Task: estimate the DFT (PBEsol) result for ordered Ge0.5Si0.5O2 in P312, #149.
Answer: cell volume (12 atoms) 198.8 Å³

Q: What does r2SCAN+rVV10 give for Ba1 Ir1 La1 in P-3m1, #164?
A: The cell volume (Z = 2) is 230.9 Å³ and the volume per atom is 38.49 Å³.

Q: What does r2SCAN+rVV10 give for Fr1 Li3 Po2 in C2/m, #12?
A: The cell volume is 779.8 Å³ and the number of formula units Z is 4.

Q: What does r2SCAN+D3(BJ) give for F2 O1 in Fm-3m, #225 (remark: doubtful)?
A: The cell volume (Z = 4) is 115.5 Å³.

Q: What does DFT (r2SCAN) give for Mn1 Ni9 Pt2 in P-3m1, #164?
A: The cell volume is 140.7 Å³ and the number of atoms in the cell is 12.

Q: What does MACE-MPA-0 (machine-learned potential) give for H6 Mg2 Ru1 in Fm-3m, #225?
A: The cell volume (Z = 4) is 294.9 Å³.

Task: estimate the DFT (r2SCAN) result for Hf1 Na1 O6 Zr2 in Cm, #8.
Answer: cell volume (Z = 2) 255.4 Å³ and volume per atom 12.77 Å³

Task: estimate the DFT (r2SCAN) result for Cd6 Se5 Te3 Zn2 in P3m1, #156.
Answer: cell volume 473.6 Å³ and number of formula units Z 1

Task: estimate the vdW-DF-C09 result for Cu2 I6 La1 Na1 in R-3, #148 (remark: doubtful: it relaxed to a cell whose proportions differ from the given one's by over 8%).
Answer: cell volume (hexagonal axes) 1060 Å³ and number of formula units Z 3

Task: estimate the MACE-MPA-0 (machine-learned potential) result for C2 W1 Zr1 in R-3m, #166.
Answer: cell volume (hexagonal axes, 12 atoms) 138.0 Å³

Task: estimate the DFT (PBE) result for Ga2 Ir2 La1 in P4/nmm, #129.
Answer: cell volume (Z = 2) 193.0 Å³

Q: What does DFT (r2SCAN) give for Ge1 Li2 Pb1 S2 Se1 Te1 in Cm, #8?
A: The cell volume (Z = 2) is 380.8 Å³.